Simulation summary

* Bi2Po2Se [R-3m]: r2SCAN+rVV10 mean Bader charge (Bi) 0.75 e, mean Bader charge (Po) -0.32 e, mean Bader charge (Se) -0.86 e
* NaCeSe2 [R-3m]: r2SCAN+rVV10 nearest neighbours (Ce–Se) 2.98 Å, nearest neighbours (Na–Se) 3.05 Å
* Sc3YO6 [R-3]: HSE06+BSE binding energy of the lowest direct exciton 0.607 eV, energy of the lowest bright exciton 5.300 eV, refractive index at 589 nm with excitons 2.090
* Ti4Mo2C3As3 [C2/c]: r²SCAN states at the Fermi level 0.32 per eV per atom
* zirconium silicon telluride, two-dimensional crystal: LDA lowest optical phonon at the zone centre (negative if imaginary) 66.97 cm⁻¹
* Mg2CuGa3 [Pmm2]: GGA-PBEsol density of states within about 0.2 eV of the Fermi level 0.324 states/eV per atom
* V13S24 [C2/m]: r²SCAN bulk modulus 49 GPa
* LiTiPtIn [F-43m]: r²SCAN bulk modulus 134 GPa